DFT results

Q: What does LDA give for VTa3C2 (space group P3m1)?
A: The density of states within about 0.2 eV of the Fermi energy is 0.342 states/eV per atom.

Q: What does PBEsol give for Ag2BaAs2 (space group I4/mmm) (constrained to the BaPd2As2 lattice)?
A: The density of states within about 0.2 eV of the Fermi energy is 0.340 states/eV per atom, the unscreened plasma energy averaged over polarisation directions is 3.176 eV, the ab-plane unscreened plasma frequency is 2.986 eV, the c-axis unscreened plasma energy is 3.525 eV, the directionally averaged resistivity–mean free path product is 25.04 10⁻¹⁶ Ω m² and the ab-plane ρ × λ is 31.02 10⁻¹⁶ Ω m².

Task: estimate the PBEsol result for the (10-10) surface of Ti2Ga (space group P63/mmc) (3.9 Å film).
Answer: density of states within about 0.2 eV of the Fermi energy 2.070 states/eV per atom

Task: estimate the WC result for Zn5Sr (space group P6/mmm).
Answer: density of states within about 0.2 eV of the Fermi energy 0.375 states/eV per atom

Task: estimate the PBEsol result for hexagonal MoP (+1.5% [1-100] uniaxial strain).
Answer: density of states within about 0.2 eV of the Fermi energy 0.398 states/eV per atom, mean magnitude of the group velocity on the Fermi surface 6.114 10⁵ m/s, unscreened plasma energy averaged over polarisation directions 5.514 eV, directionally averaged resistivity–mean free path product 10.91 10⁻¹⁶ Ω m², E_strain 2.895 meV atom⁻¹ and uniaxial stress σ (positive in tension) 4.286 GPa

Task: estimate the LDA result for L12 Al3Li.
Answer: density of states within about 0.2 eV of the Fermi energy 0.319 states/eV per atom and mean magnitude of the group velocity on the Fermi surface 11.63 10⁵ m/s

Task: estimate the r2SCAN result for WZrN (space group P3m1).
Answer: density of states within about 0.2 eV of the Fermi energy 0.320 states/eV per atom, mean magnitude of the group velocity on the Fermi surface 6.301 10⁵ m/s, isotropic shear modulus μ (Hill approximation) 122.2 GPa, Hill Young's modulus E_H 314.3 GPa, C11 420.1 GPa and C12 106.2 GPa

Task: estimate the PBEsol result for NiCu3 (space group Pm-3m).
Answer: density of states within about 0.2 eV of the Fermi energy 0.549 states/eV per atom, isotropic shear modulus μ (Hill approximation) 61.68 GPa, Hill Young's modulus E_H 166.8 GPa, C11 228.7 GPa, C12 167.6 GPa and C44 98.41 GPa

Task: estimate the PBE result for BiAlSr2O6 (space group P4/mmm) (constrained to the Sr2ScBiO6 lattice) (remark: doubtful).
Answer: density of states within about 0.2 eV of the Fermi energy 0.346 states/eV per atom

Task: estimate the PBEsol result for HfZrCAs (space group P4/mmm).
Answer: density of states within about 0.2 eV of the Fermi energy 0.323 states/eV per atom, mean magnitude of the group velocity on the Fermi surface 7.315 10⁵ m/s, isotropic shear modulus μ (Hill approximation) 107.2 GPa, Hill Young's modulus E_H 265.6 GPa, C11 308.0 GPa and C12 147.7 GPa

Q: What does PBEsol give for AlIr2W (space group P4/mmm)?
A: The density of states within about 0.2 eV of the Fermi energy is 0.240 states/eV per atom, the mean magnitude of the group velocity on the Fermi surface is 7.936 10⁵ m/s, the isotropic shear modulus μ (Hill approximation) is 175.0 GPa, the Hill Young's modulus E_H is 438.8 GPa, the C11 is 594.0 GPa and the C12 is 126.5 GPa.

Q: What does r2SCAN give for Li3Cu (space group Pm-3m)?
A: The density of states within about 0.2 eV of the Fermi energy is 0.342 states/eV per atom, the isotropic shear modulus μ (Hill approximation) is 11.64 GPa, the Hill Young's modulus E_H is 30.52 GPa, the C11 is 34.19 GPa, the C12 is 23.29 GPa and the C44 is 19.23 GPa.